DFT results

* AgMgGaTe₃ (Cm): r2SCAN+rVV10 hole mass (along b) 0.21 m_e, hole mass (at 3° from c) 1.4 m_e, hole mass (at 3° from the normal to the bc plane) 12 m_e
* AgHgTeI (R3m): r2SCAN+rVV10 hole mass (in the ab plane) 0.37 m_e, hole mass (along c) 1.5 m_e
* C₂₂H₄F₈O₂ (P-1): r2SCAN+rVV10 hole mass (at 4° from a) 4.3 m_e, hole mass (at 5° from the normal to the ac plane) 18 m_e
* C18H26N4O10S2 (P-1): r2SCAN+rVV10 hole mass (along c) 4.2 m_e, hole mass (at 9° from a) 24 m_e
* AgGaTeS (I2₁2₁2₁): r2SCAN+rVV10 hole mass (along a) 0.48 m_e, hole mass (along c) 0.58 m_e, hole mass (along b) 2.9 m_e
* BaScSe2F (P4/mmm): r2SCAN meta-GGA hole mass (in the ab plane) 0.34 m_e, hole mass (along c) 1.9 m_e
* CuMgPdF6 (P42nm): r2SCAN meta-GGA hole mass (in the ab plane) 4.4 m_e
* NaFeNbSe₃ (P2₁/m): r2SCAN meta-GGA hole mass (along b) 0.44 m_e, hole mass (at 4° from [101]) 6.0 m_e, hole mass (at 16° from [10−1]) 31 m_e
* TlAgTeO₃ (Iba2): r2SCAN+rVV10 hole mass (along c) 1.7 m_e, hole mass (along b) 34 m_e
* C₁₆H₁₄N₂NiO₅ (P-1): r2SCAN+rVV10 hole mass (at 4° from b) 40 m_e
* Sr₂PtBr₈ (C2/m): r2SCAN+rVV10 hole mass (along b) 0.83 m_e, hole mass (normal to the ab plane) 2.3 m_e, hole mass (along a) 25 m_e
* Na3MnBr6 (C2/c): r2SCAN+U+rVV10 hole mass (along [10−1]) 1.7 m_e, hole mass (along b) 9.4 m_e, hole mass (at 30° from the normal to the bc plane) 34 m_e
* MnInTiSe₃ (P2₁/m): r2SCAN meta-GGA hole mass (at 26° from [101]) 0.75 m_e, hole mass (along b) 1.3 m_e, hole mass (at 10° from [10−1]) 11 m_e
* AuGaO2 (R-3m): r2SCAN meta-GGA hole mass (in the ab plane) 0.35 m_e, hole mass (along c) 1.3 m_e
* CPO₂NF₂ (I-4): r2SCAN+rVV10 hole mass (in the ab plane) 14 m_e
* BaZrS₃ (P6₃/mmc): r2SCAN+rVV10 hole mass (in the ab plane) 0.94 m_e, hole mass (along c) 1.8 m_e
* LiMnP2O7 (C2): r2SCAN+U hole mass (at 23° from [101]) 4.5 m_e, hole mass (along b) 4.8 m_e, hole mass (along [10−1]) 24 m_e
* CsBiCo₂Cl₈ (R-3): r2SCAN+U+rVV10 hole mass (in the ab plane) 14 m_e, hole mass (along c) 33 m_e
* CoGeOSe (Pca2₁): r2SCAN meta-GGA hole mass (along c) 1.4 m_e, hole mass (along a) 1.9 m_e, hole mass (along b) 9.7 m_e
* CaCeY2N4 (P2/m): r2SCAN meta-GGA hole mass (along b) 0.70 m_e, hole mass (at 9° from [101]) 0.83 m_e, hole mass (at 9° from [10−1]) 0.98 m_e
* Cs2SrI2Cl2 (I4/mmm): r2SCAN+rVV10 hole mass (in the ab plane) 2.4 m_e, hole mass (along c) 6.5 m_e
* Ag2HgGeTe3S (Cm): r2SCAN+rVV10 hole mass (along b) 0.22 m_e, hole mass (normal to the ab plane) 0.56 m_e, hole mass (along a) 1.6 m_e
* Rb3KF6 (C2/m): r2SCAN meta-GGA hole mass (normal to the ab plane) 1.3 m_e
* Cs3Ca2CdCl9 (P-3m1): r2SCAN+rVV10 hole mass (in the ab plane) 2.4 m_e, hole mass (along c) 2.4 m_e
* Mn₂O₃ (R-3): r2SCAN+U hole mass (in the ab plane) 1.8 m_e, hole mass (along c) 2.0 m_e
* honeycomb layered Na₃Co₂SbO₆: r2SCAN+U hole mass (along a) 7.8 m_e, hole mass (along b) 12 m_e
* ErPS₄ (I4₁/acd): r2SCAN meta-GGA hole mass (in the ab plane) 2.0 m_e, hole mass (along c) 0.96 m_e
* K₃TiS₃ (C2/m): r2SCAN+rVV10 hole mass (at 3° from c) 3.6 m_e, hole mass (at 3° from the normal to the bc plane) 6.7 m_e
* K₃RuO₄F (I4/mcm): r2SCAN meta-GGA hole mass (in the ab plane) 40 m_e
* Rb₂TiBr₅Cl (I4mm): r2SCAN+rVV10 hole mass (in the ab plane) 1.0 m_e, hole mass (along c) 4.1 m_e
* Mg(N₃)₂·6H₂O (Fmmm): r2SCAN+rVV10 hole mass (along b) 4.0 m_e, hole mass (along a) 4.5 m_e
* Cs₂Na₂NpS₄ (C2/m): r2SCAN+rVV10 hole mass (along b) 2.0 m_e, hole mass (at 2° from c) 16 m_e, hole mass (at 2° from the normal to the bc plane) 27 m_e